PET-OMAD-S+D3(BJ) (machine-learned potential) predicts that LaF2I [R-3m, no. 166] has a conventional cell volume (hexagonal axes, 24 atoms) of 493.2 Å³.

PET-OMat-S (machine-learned potential) predicts that NiCuAl4Ru6 [P3m1, no. 156] has a conventional cell volume of 166.7 Å³ and a number of formula units Z of 1.

MACE-MPA-0 (machine-learned potential) gives InV3 [Pm-3n, no. 223] a conventional cell volume of 122.2 Å³ and a number of atoms in the cell of 8.

r2SCAN gives Ti2MnSr3O9 [P-3m1, no. 164] a conventional cell volume (15 atoms) of 173.4 Å³.

r2SCAN gives Pd2TiSrSb2 [I-42d, no. 122] a conventional cell volume (24 atoms) of 552.0 Å³ and a volume per atom of 23.00 Å³.

r2SCAN predicts that Pb2SeS3 [Cmmm] has a conventional cell volume of 593.1 Å³, a number of formula units Z of 4 and a volume per atom of 24.71 Å³.

r2SCAN predicts that KRbS5 [Cm, no. 8] has a conventional cell volume of 435.3 Å³, a number of atoms in the cell of 14 and a volume per atom of 31.09 Å³.

PBEsol gives ordered Hg0.5Zn0.5S [P6_3mc, no. 186] a conventional cell volume (8 atoms) of 176.8 Å³.

r2SCAN gives Ag2Ta3 [Fmmm, no. 69] a conventional cell volume (20 atoms) of 350.7 Å³.

r²SCAN+rVV10 predicts that Cd4SiAs4 [P-42_1c, no. 114] has a conventional cell volume (Z = 2) of 405.7 Å³.

r2SCAN predicts that BiTcO5 [P212121] has a conventional cell volume (28 atoms) of 496.2 Å³.

r2SCAN predicts that CuZn2AlS4 [I-4] has a conventional cell volume (Z = 2) of 303.2 Å³ and a volume per atom of 18.95 Å³.

BEEF-vdW gives AuZnPd2Pt4Mg8 [P2/m, no. 10] a conventional cell volume of 268.1 Å³ and a number of atoms in the cell of 16.

r²SCAN+D3(BJ)-ATM gives MoV2TaP4 [Pmm2, no. 25] a conventional cell volume (Z = 1) of 112.4 Å³.

Tersoff (force field) predicts that R8 Si [R-3] has a conventional cell volume (hexagonal axes, 24 atoms) of 436.7 Å³.

PBEsol+D3(BJ) gives Al2PSb [Pmc21] a conventional cell volume of 190.2 Å³ and a number of atoms in the cell of 8.

r2SCAN predicts that zinc blende ZnS has a conventional cell volume (8 atoms) of 156.7 Å³ and a volume per atom of 19.59 Å³.

r2SCAN gives TaCs2Cl4I2 [I4/mmm, no. 139] a conventional cell volume (Z = 2) of 645.5 Å³.

r2SCAN gives Ni4Cu3Sn [Pmma] a conventional cell volume (Z = 2) of 190.4 Å³.

rigid-ion Morse (force field) gives GeTiO4 [Cmmm, no. 65] a conventional cell volume of 119.1 Å³ and a number of atoms in the cell of 12.

MACE-MPA-0 (machine-learned potential) gives TiZrBa2S6 [Fm-3m, no. 225] a conventional cell volume of 960.9 Å³ and a number of formula units Z of 4.

r2SCAN predicts that Zr4N5 [I4/m, no. 87] has a conventional cell volume of 235.1 Å³ and a number of atoms in the cell of 18.

BEEF-vdW gives VW3S8 [P-6m2, no. 187] a conventional cell volume (Z = 1) of 232.9 Å³.

PET-OMat-S (machine-learned potential) predicts that ZnSrO2 [R-3m, no. 166] has a conventional cell volume (hexagonal axes) of 162.3 Å³, a number of atoms in the cell of 12 and a volume per atom of 13.53 Å³.